Computed values

r²SCAN run on Y3Co8Ni in No. 166 finished: n(Y 4d) per atom summed over filled states = 2.3, centre of gravity of the occupied Y 4d states with respect to the Fermi energy = -2.49 eV, n(Co 3d) per atom summed over filled states = 7.8, centre of gravity of the occupied Co 3d states with respect to the Fermi energy = -2.53 eV, n(Ni 3d) per atom summed over filled states = 8.8, centre of gravity of the occupied Ni 3d states with respect to the Fermi energy = -2.09 eV
r2SCAN+U run on Fr2LiPuBr6 in No. 225 finished: n(Pu 6d) per atom summed over filled states = 2.0, n(Pu 5f) per atom summed over filled states = 5.3, occupied Pu 5f band center relative to the valence band maximum = -0.55 eV, n(Br 4p) per atom summed over filled states = 5.5, occupied Br 4p band center relative to the valence band maximum = -1.93 eV
r²SCAN run on CrFe2GaC in No. 123 finished: n(Cr 3d) per atom summed over filled states = 5.2, centre of gravity of the occupied Cr 3d states with respect to the Fermi energy = -2.30 eV, n(Fe 3d) per atom summed over filled states = 6.6, centre of gravity of the occupied Fe 3d states with respect to the Fermi energy = -2.90 eV, n(Ga 4s) per atom summed over filled states = 1.2, centre of gravity of the occupied Ga 4s states with respect to the Fermi energy = -7.58 eV
r²SCAN run on Pd4GaBi5 in No. 12 finished: n(Pd 4d) per atom summed over filled states = 9.3, centre of gravity of the occupied Pd 4d states with respect to the Fermi energy = -3.39 eV, n(Ga 4s) per atom summed over filled states = 1.2, centre of gravity of the occupied Ga 4s states with respect to the Fermi energy = -6.96 eV, n(Ga 4p) per atom summed over filled states = 2.1, n(Bi 6s) per atom summed over filled states = 1.9
r²SCAN run on Cu4P3Se4 in No. 2 finished: n(Cu 3d) per atom summed over filled states = 9.8, occupied Cu 3d band center relative to the valence band maximum = -2.39 eV, n(P 3p) per atom summed over filled states = 3.3, n(Se 4p) per atom summed over filled states = 4.6, occupied Se 4p band center relative to the valence band maximum = -3.69 eV
r2SCAN+rVV10 run on AgCN4H4 in No. 2 finished: n(Ag 4d) per atom summed over filled states = 9.8, occupied Ag 4d band center relative to the valence band maximum = -2.49 eV, n(C 2p) per atom summed over filled states = 2.9, occupied C 2p band center relative to the valence band maximum = -6.08 eV, n(N 2p) per atom summed over filled states = 3.5, occupied N 2p band center relative to the valence band maximum = -5.40 eV
r2SCAN+U+rVV10 run on NaCo2(SO3)2(OH)·H2O in No. 2 finished: n(O 2p) per atom summed over filled states = 5.0, occupied O 2p band center relative to the valence band maximum = -4.18 eV
r²SCAN run on Na2BiSbS4 in No. 10 finished: n(S 3p) per atom summed over filled states = 4.9, occupied S 3p band center relative to the valence band maximum = -2.35 eV
r²SCAN run on HfNbSi in No. 139 finished: n(Hf 5d) per atom summed over filled states = 3.1, centre of gravity of the occupied Hf 5d states with respect to the Fermi energy = -2.06 eV, n(Nb 4d) per atom summed over filled states = 4.3, centre of gravity of the occupied Nb 4d states with respect to the Fermi energy = -2.22 eV, n(Si 3p) per atom summed over filled states = 3.0, centre of gravity of the occupied Si 3p states with respect to the Fermi energy = -3.09 eV
r²SCAN run on LuRhIn5 in P4/mmm finished: n(Lu 5d) per atom summed over filled states = 2.5, centre of gravity of the occupied Lu 5d states with respect to the Fermi energy = -2.66 eV, n(Lu 4f) per atom summed over filled states = 14, centre of gravity of the occupied Lu 4f states with respect to the Fermi energy = -5.61 eV, n(Rh 4d) per atom summed over filled states = 8.5, centre of gravity of the occupied Rh 4d states with respect to the Fermi energy = -2.59 eV
r2SCAN+rVV10 run on K2NaBP2 in No. 12 finished: n(K 3p) per atom summed over filled states = 6.0, occupied K 3p band center relative to the valence band maximum = -14.23 eV, n(B 2p) per atom summed over filled states = 2.5, n(P 3p) per atom summed over filled states = 4.2, occupied P 3p band center relative to the valence band maximum = -1.83 eV
r2SCAN+rVV10 run on KLaSe2 in R-3m finished: n(K 3p) per atom summed over filled states = 6.0, occupied K 3p band center relative to the valence band maximum = -12.74 eV, n(La 5d) per atom summed over filled states = 1.7, n(La 4f) per atom summed over filled states = 0.2, occupied La 4f band center relative to the valence band maximum = -0.58 eV, n(Se 4p) per atom summed over filled states = 4.9
r²SCAN run on SrLaGa2 in No. 11 finished: n(La 5d) per atom summed over filled states = 2.1, centre of gravity of the occupied La 5d states with respect to the Fermi energy = -1.49 eV, n(La 4f) per atom summed over filled states = 0.1, centre of gravity of the occupied La 4f states with respect to the Fermi energy = -0.90 eV, n(Ga 4s) per atom summed over filled states = 1.2, centre of gravity of the occupied Ga 4s states with respect to the Fermi energy = -5.74 eV
r²SCAN run on Y3Rh8Zn in No. 160 finished: n(Y 4d) per atom summed over filled states = 2.0, centre of gravity of the occupied Y 4d states with respect to the Fermi energy = -2.55 eV, n(Rh 4d) per atom summed over filled states = 8.3, centre of gravity of the occupied Rh 4d states with respect to the Fermi energy = -2.54 eV, n(Zn 3d) per atom summed over filled states = 10, centre of gravity of the occupied Zn 3d states with respect to the Fermi energy = -7.26 eV
r²SCAN run on BaLa2YRu in No. 123 finished: n(Ba 5p) per atom summed over filled states = 5.9, centre of gravity of the occupied Ba 5p states with respect to the Fermi energy = -14.34 eV, n(La 5d) per atom summed over filled states = 2.4, centre of gravity of the occupied La 5d states with respect to the Fermi energy = -1.52 eV, n(La 4f) per atom summed over filled states = 0.2, centre of gravity of the occupied La 4f states with respect to the Fermi energy = -1.49 eV
r²SCAN run on Y7CoS5 in No. 63 finished: n(Y 4d) per atom summed over filled states = 2.1, n(Co 3d) per atom summed over filled states = 7.7, centre of gravity of the occupied Co 3d states with respect to the Fermi energy = -2.06 eV, n(S 3p) per atom summed over filled states = 4.6, centre of gravity of the occupied S 3p states with respect to the Fermi energy = -5.40 eV